Computed values

DFT (r2SCAN) run on Ag2InAlO4 (P-3m1) finished: elastic stiffness constant C11 = 210 GPa, elastic stiffness constant C12 = 90.1 GPa, elastic stiffness constant C13 = 84.0 GPa, elastic stiffness constant C33 = 413 GPa, elastic stiffness constant C44 = 11.3 GPa, elastic stiffness constant C14 = -1.3 GPa
DFT (r2SCAN) run on La3NbO7 (Pnma) finished: elastic stiffness constant C44 = 60.1 GPa, elastic stiffness constant C55 = 57.3 GPa, elastic stiffness constant C66 = 87.1 GPa
DFT (r2SCAN) run on SrP3 (C2/m) finished: elastic stiffness constant C11 = 104 GPa, elastic stiffness constant C12 = 36.1 GPa, elastic stiffness constant C13 = 37.3 GPa, elastic stiffness constant C22 = 117 GPa, elastic stiffness constant C23 = 12.8 GPa, elastic stiffness constant C33 = 79.7 GPa
DFT (r2SCAN) run on V6PdSb (Pm-3) finished: elastic stiffness constant C11 = 260 GPa, elastic stiffness constant C12 = 71.1 GPa, elastic stiffness constant C44 = 62.3 GPa
DFT (r2SCAN) run on NbPd5Al4 (P4/mmm) finished: elastic stiffness constant C11 = 236 GPa, elastic stiffness constant C12 = 139 GPa, elastic stiffness constant C13 = 161 GPa, elastic stiffness constant C33 = 215 GPa, elastic stiffness constant C44 = 102 GPa, elastic stiffness constant C66 = 79.2 GPa
DFT (r2SCAN) run on Zr(PO4)F (C2/c) finished: elastic stiffness constant C11 = 250 GPa, elastic stiffness constant C12 = 43.9 GPa, elastic stiffness constant C13 = 92.3 GPa, elastic stiffness constant C22 = 43.4 GPa, elastic stiffness constant C23 = 8.6 GPa, elastic stiffness constant C33 = 143 GPa
DFT (r2SCAN) run on SrCu2BS4 (I-42m) finished: elastic stiffness constant C11 = 147 GPa, elastic stiffness constant C12 = 72.5 GPa, elastic stiffness constant C13 = 57.1 GPa, elastic stiffness constant C33 = 81.3 GPa, elastic stiffness constant C44 = 38.0 GPa, elastic stiffness constant C66 = 52.4 GPa
r2SCAN+rVV10 run on K4CdP2 (R-3m) finished: elastic stiffness constant C11 = 32.9 GPa, elastic stiffness constant C12 = 11.5 GPa, elastic stiffness constant C13 = 8.8 GPa, elastic stiffness constant C33 = 44.5 GPa, elastic stiffness constant C44 = 5.5 GPa, elastic stiffness constant C14 = -1.6 GPa